Calculated properties

- CuSc2O4 in C2/c: r2SCAN+rVV10 conventional cell volume (56 atoms) 676.5 Å³
- NaCl-type lithium iodide: GGA-PBE unit cell volume (Z = 4) 218.3 Å³
- MgPd3 in Cmmm: PET-OMAD-S (machine-learned potential) unit cell volume 119.3 Å³, number of atoms in the cell 8
- Y₃Cu₃AlIn₂ in Ama2: GGA-PBEsol unit-cell volume (Z = 4) 710.6 Å³